We ran DFT (r2SCAN) on the (100) surface of A15 Nb3Al in Pm-3n and found that its r2SCAN-calculated energy of nondissociative adsorption of H2O is -0.90 eV.
We ran DFT (r2SCAN) on a (010)-oriented surface of BaSiN2 in No. 64 and found that its r2SCAN-calculated energy of nondissociative adsorption of H2O is -0.87 eV.